Simulation summary

[rev-vdW-DF2] diamond cubic Si in Fd-3m: unit cell volume = 162.6 Å³, number of atoms in the cell = 8
[PBEsol] Sr2TiCoO6 in P4/mmm: volume of the unit cell = 111.4 Å³, number of atoms in the cell = 10, volume per atom = 11.14 Å³
[HSEsol] Sn3O4 in P21/c: unit cell volume (14 atoms) = 223.0 Å³, volume per atom = 15.93 Å³
[r²SCAN] Rb5Ba3WSb3O16 in P1: unit cell volume (Z = 1) = 551.3 Å³
[PET-MAD-S 1.6 (machine-learned potential)] YPt2InAs in P4/nmm: volume of the unit cell = 208.1 Å³, number of formula units Z = 2
[r2SCAN+U] FrAmW2O8 in P-1: unit cell volume = 349.7 Å³, number of formula units Z = 2, volume per atom = 14.57 Å³
[r²SCAN] NpCoGe2 in Cmcm: cell volume V (16 atoms) = 285.0 Å³
[PBE+U] BaCeO2F2 in R3m: cell volume (hexagonal axes, 18 atoms) = 306.9 Å³
[r2SCAN+rVV10] Cu2SiTe2S in Imm2: conventional cell volume (12 atoms) = 270.0 Å³
[SevenNet-0 (machine-learned potential)] Pb3HgTe4 in R3m: volume of the unit cell (hexagonal axes, 24 atoms) = 1065 Å³
[r²SCAN] SrCa2O3 in Fddd: volume of the conventional unit cell = 1431 Å³, number of atoms in the cell = 96, volume per atom = 14.91 Å³
[PBEsol] MnFe4Pt15 in P4/mmm: cell volume = 287.6 Å³, number of formula units Z = 1
[r²SCAN] Ca3YPt4Cd2 in C2: unit cell volume (20 atoms) = 442.3 Å³
[r²SCAN] Hf4Ti2C3Sb3 in C2/c: unit cell volume (48 atoms) = 795.4 Å³
[PBE] Cd3B2Si3C2 in P-6m2: conventional cell volume (10 atoms) = 147.1 Å³
[r²SCAN] RbSnAs in P3m1: unit-cell volume = 101.7 Å³, number of formula units Z = 1
[r²SCAN] Na2HfF6 in P-31m: volume of the conventional unit cell = 123.3 Å³, number of atoms in the cell = 9, volume per atom = 13.70 Å³
[mBEEF] BaSrInSbO6 in F-43m: cell volume (Z = 4) = 560.8 Å³
[r2SCAN+rVV10] I-Cu2WSe4: conventional cell volume (14 atoms) = 328.6 Å³
[LDA] BiScO3 in R-3: volume of the conventional unit cell (hexagonal axes, Z = 6) = 398.7 Å³, volume per atom = 13.29 Å³
[r²SCAN] La3Bi6SbAs2 in C2/m: unit cell volume = 701.1 Å³, number of formula units Z = 2, volume per atom = 29.21 Å³
[r²SCAN] Ni14PtSn in Amm2: unit cell volume = 369.3 Å³, number of atoms in the cell = 32
[r2SCAN+rVV10] SrLaTe2 in R-3m: cell volume V (hexagonal axes, Z = 3) = 420.1 Å³
[PBE] NiPd in R-3m: volume of the unit cell (hexagonal axes) = 79.64 Å³, number of atoms in the cell = 6